{"compound": "tetragonal gadolinium cobalt boride (GdCo2B2)", "space_group": "I4/mmm, No. 139", "method": "r²SCAN", "occupation n_5d per Gd atom": 2.1, "mean energy of the filled gadolinium 5d states measured from the Fermi level [eV]": -3.18, "occupation n_4f per Gd atom": 7.1, "mean energy of the filled gadolinium 4f states measured from the Fermi level [eV]": -4.90, "occupation n_3d per Co atom": 7.8, "mean energy of the filled cobalt 3d states measured from the Fermi level [eV]": -2.39}
{"compound": "amorphous Ge8Se60Te32", "method": "r2SCAN+rVV10", "remark": "a learned potential made the glass; its conductivities tend to be high", "300 K min. thermal conductivity (Cahill-Pohl) [W m-1 K-1]": 0.24, "Cahill-Pohl minimum thermal conductivity at high temperature [W m-1 K-1]": 0.24, "P-wave velocity VP [km s⁻¹]": 2.12, "transverse sound velocity [km s⁻¹]": 1.12}
{"compound": "Rb2Li2PbO4", "space_group": "C2/m", "system": "(010) surface, 6.9 Å film", "method": "MACE-MPA-0 (machine-learned potential)", "specific surface energy [J/m2]": 0.70}
{"compound": "trigonal cesium bismuth cadmium bromide (CsBiCdBr6)", "space_group": "P312, No. 149", "method": "HSE", "calculated lowest direct bandgap [eV]": 4.42, "calculated band gap with SOC [eV]": 3.24, "calculated Eg^dir (with SOC) [eV]": 3.26}
{"compound": "monoclinic hafnium oxide", "system": "potassium interstitial", "method": "r2SCAN with HSE06 band edges", "remark": "further charges may be stable", "zero-phonon line for hole capture in charge state 0 [eV]": 4.90, "dFC (hole capture, initial charge state 0) [eV]": 0.61, "mean energy of the phonons coupled to hole capture by a centre of charge 0 [meV]": 68, "lower-bound Huang-Rhys factor for capture of a hole by the defect with charge 0": 8.9, "crossing-point barrier for nonradiative multiphonon hole capture by the center in charge state 0 [eV]": 7.59, "Eem (radiative h⁺ capture, initial charge 0) [eV]": 4.29}
{"compound": "KLaS2", "space_group": "R-3m", "system": "interstitial H", "method": "DD-RSH-CAM", "E(−/+) - E_VBM [eV]": 2.81, "E_CBM - E(−/+) [eV]": 1.41}
{"compound": "rhombohedral intermetallic Ni2Cu3", "space_group": "R-3m, No. 166", "method": "EAM (force field)", "V/N [Å³/atom]": 11.4}
{"compound": "RbCsO6", "space_group": "Cmmm", "method": "r²SCAN", "remark": "without LO-TO splitting", "highest-frequency Γ mode without LO–TO splitting [cm^-1]": 1361}
{"compound": "cubic intermetallic Mg2YAg", "space_group": "F-43m, No. 216", "system": "(110) slab, film thickness 12.4 Å", "method": "GGA-PBEsol", "calculated energy gap [eV]": 0.00}
{"compound": "monoclinic HfSnSi2O7", "space_group": "C2, No. 5", "system": "hydrogen interstitial", "method": "HSE", "E(−/+) - E_VBM [eV]": 2.13, "E_CBM - E(−/+) [eV]": 2.03}
{"compound": "cubic magnesium nickel phosphide (Mg3Ni20P6)", "space_group": "Fm-3m, No. 225", "method": "r²SCAN", "relative volume increase due to zero-point motion [% of volume]": 0.62, "mean atomic volume Vat (T = 300 K) [Å³/atom]": 11.61, "density ρ at room temperature [g/cm^3]": 7.06, "static bulk modulus B0 [GPa]": 187, "K(T = 0 K) [GPa]": 183, "K(T = 300 K) [GPa]": 178}
{"compound": "LiCaMgSiN3", "space_group": "C2/m", "method": "an optimally tuned hybrid (PBE-based)", "excess of the minimum direct energy gap over Eg as predicted by the optimally tuned hybrid [eV]": 0.47, "optimally tuned short-range exact-exchange fraction [%]": 26.0, "mean-square spread of the Wannier orbital chosen for optimal tuning [Å²]": 1.50}
{"compound": "zeta-dimanganese nitride", "space_group": "Pbcn, No. 60", "method": "r²SCAN", "V/N [Å³/atom]": 10.0}
{"compound": "Tm5Sb3", "space_group": "P63/mcm", "method": "r2SCAN+rVV10", "EFG Vzz (Sb) [×10²¹ V/m²]": 6.38, "η of the EFG at Sb": 0.13, "absolute value of the nuclear quadrupole coupling constant of antimony [MHz]": 83.7, "highest zero-field quadrupole resonance frequency of the Sb nuclei [MHz]": 25.0}
{"compound": "tetragonal Bi2Cu2ScO4Te2", "space_group": "I4/mmm, No. 139", "method": "r2SCAN+rVV10", "partial DOS of Te 5p states at EF per eV and Te atom": 0.54}
{"compound": "orthorhombic intermetallic Ta2VRe2", "space_group": "Cmcm, No. 63", "system": "(151) slab", "method": "r²SCAN", "specific surface energy [J/m2]": 3.25}
{"compound": "orthorhombic LiAg5Br2Cl4", "space_group": "Amm2, No. 38", "method": "r2SCAN+rVV10", "formation energy relative to the convex hull [meV per atom]": 53, "cohesive energy per atom [eV atom⁻¹]": 2.92, "D_calc [g/cm^3]": 5.03}
{"compound": "orthorhombic mercury beryllium telluride (Hg2BeTe3)", "space_group": "Cmc2_1, No. 36", "system": "hydrogen interstitial", "method": "r2SCAN+rVV10 with HSE06 band edges", "E(−/+) - E_VBM [eV]": 0.66, "E_CBM - E(−/+) [eV]": 0.56}
{"compound": "rhombohedral zinc nickel aluminum oxide (ZnNiAl4O8)", "space_group": "R3m, No. 160", "method": "r2SCAN+U", "mean Bader atomic volume of zinc [Å³]": 10.2, "mean Bader atomic volume of nickel [Å³]": 10.5, "mean Bader atomic volume of aluminum [Å³]": 3.2, "mean Bader atomic volume of oxygen [Å³]": 12.4}
{"compound": "monoclinic C6H6N4S2", "space_group": "P2_1/c, No. 14", "method": "r2SCAN+rVV10", "rms displacement u_rms of C along [100] at T = 298 K [Å]": 0.143, "square root of the b-axis mean-square displacement of C at 298 K [Å]": 0.143, "rms thermal displacement of C atoms parallel to c at 298 K [Å]": 0.128, "rms displacement u_rms of H along [100] at T = 298 K [Å]": 0.240, "square root of the b-axis mean-square displacement of H at 298 K [Å]": 0.227, "rms thermal displacement of H atoms parallel to c at 298 K [Å]": 0.203}
{"compound": "orthorhombic silver niobium sulfide (AgNbS3)", "space_group": "Cmcm, No. 63", "system": "p-type conduction", "method": "r2SCAN + SOC", "remark": "The undoped crystal's own electrons and holes change the coefficient by 10 μV/K or more up to 10¹⁹ per cm³ at 300 K, up to 10²⁰ at 600 K and up to 10²⁰ at 900 K, and the second set's often at heavier doping and lower temperature too. Those values hang on the overlap, and on giving electrons and holes the same relaxation time. r2SCAN can close a real gap. HSE06 gives these bands a gap of 0.29 eV", "Seebeck coefficient α for a doping density of 1e+18/cm³ at room temperature [μV K⁻¹]": 20, "Seebeck coefficient α for a doping density of 1e+19/cm³ at room temperature [μV K⁻¹]": 31, "Seebeck coefficient α for a doping density of 1e+20/cm³ at room temperature [μV K⁻¹]": 66, "Seebeck coefficient α for a doping density of 1e+21/cm³ at room temperature [μV K⁻¹]": 28}
{"compound": "wurtzite aluminum nitride", "system": "calcium atom occupying an aluminum lattice site paired with a carbon atom occupying a nitrogen lattice site", "method": "HSE", "remark": "C_N–Ca_Al(+4) may not be converged", "metastable E(3+/4+) - E_VBM [eV]": 1.13, "metastable E_CBM - E(3+/4+) [eV]": 4.47}
{"compound": "monoclinic C6H14N8O10S", "space_group": "C2/c, No. 15", "method": "HSE", "calculated energy gap [eV]": 4.38}
{"compound": "orthorhombic barium aluminum silicide (Ba4AlSi3)", "space_group": "Pmm2, No. 25", "method": "r²SCAN", "remark": "the magnetic order is undecided", "magnetic moment [μB/atom]": 0.09}
{"compound": "rhombohedral Ag3TaSSe3", "space_group": "R3m, No. 160", "method": "r²SCAN", "V/N [Å³/atom]": 29.6}
{"compound": "rhombohedral bismuth aluminum fluoride (BiAlF6)", "space_group": "R-3, No. 148", "system": "(11-20) slab, top layer F, then 2 F, from the bulk band edges", "method": "HSE", "surface ionization energy [eV]": 9.82}
{"compound": "tetragonal lanthanum cobalt rhodium nitride (La2CoRhN)", "space_group": "P4/mmm, No. 123", "method": "r²SCAN", "absolute value of the nuclear quadrupole coupling constant of cobalt [MHz]": 116, "highest zero-field quadrupole resonance frequency of the Co nuclei [MHz]": 24.8, "EFG Vzz (Rh) [×10²¹ V/m²]": -0.47, "η of the EFG at Rh": 0.00, "EFG Vzz (N) [×10²¹ V/m²]": 0.81, "η of the EFG at N": 0.00}
{"compound": "trigonal barium zirconium palladium antimonide (BaZrPd2Sb2)", "space_group": "P-3m1, No. 164", "method": "WC", "electronic density of states near the Fermi level (within about 0.2 eV) [states/eV per atom]": 0.489}
{"compound": "monoclinic intermetallic Sr2MgCu6Zn", "space_group": "C2/m, No. 12", "method": "r²SCAN", "CIELAB lightness L*": 87, "a*": -2, "CIELAB yellow-blue coordinate b*": 12, "CIELAB chroma C*": 12}
{"compound": "CsOsOBr4", "space_group": "C2/m", "method": "r2SCAN+rVV10", "E_f [eV atom⁻¹]": -0.93}
{"compound": "trigonal europium magnesium antimonide (EuMg2Sb2)", "space_group": "P-3m1, No. 164", "method": "PBEsol+U", "static dielectric constant κ": 17.4}
{"compound": "Ni5AuAl6", "space_group": "Cmmm", "method": "r²SCAN", "absorptive part of the interband relative permittivity at 0.5 eV": 18, "absorptive part of the interband relative permittivity at 0.75 eV": 4.5, "absorptive part of the interband relative permittivity at 1 eV": 2.4, "absorptive part of the interband relative permittivity at 1.25 eV": 2.0, "absorptive part of the interband relative permittivity at 1.5 eV": 3.9, "absorptive part of the interband relative permittivity at 2 eV": 9.9}